With DFT (r2SCAN), we obtain for Sr3CoSi2O8 [C2/c] (remark: another spin order may be lower) a magnetic moment of 3.00 μB per formula unit.

With DFT (r2SCAN), we obtain for Zr3Se [P42/n] a net moment of 0.00 μB per formula unit.

With DFT-PBEsol, we obtain for monoclinic MgNb<sub>6</sub>O<sub>16</sub> [No. 8] a total spin moment of 0.00 μB/formula unit.

With DFT (r2SCAN), we obtain for Sc23InAl40O96 [C222] a net magnetic moment per formula unit of 0.00 μB.

Calculations on cubic ZrNbFe<sub>4</sub> [No. 216] with mBEEF yield a magnetic moment of 5.95 μB per formula unit.

With DFT (r2SCAN), we obtain for Ruddlesden-Popper strontium orthostannate [No. 139] a total spin moment of 0.00 μB/formula unit.

With DFT (r2SCAN), we obtain for body-centered cubic sulfur hexafluoride a magnetic moment per formula unit of 0.00 μB.

With MS2, we obtain for monoclinic LaVI<sub>5</sub>O<sub>16</sub> [No. 14] a total magnetic moment per formula unit of 1.00 μB.

With r2SCAN+rVV10, we obtain for trigonal Ti<sub>2</sub>SeS<sub>3</sub> [No. 164] a magnetic moment of 0.00 μB per formula unit.

With DFT (r2SCAN), we obtain for Li3OsO4 [I4/mmm] a net moment per formula unit of 0.00 μB.

With DFT (r2SCAN), we obtain for rhombohedral BiNiO<sub>3</sub> (bismuth nickelate) [No. 161] a net moment of 0.00 μB per formula unit.

Calculations on cubic Y<sub>4</sub>RuCd [No. 216] with DFT (r2SCAN) yield a total magnetic moment of 0.00 μB per formula unit.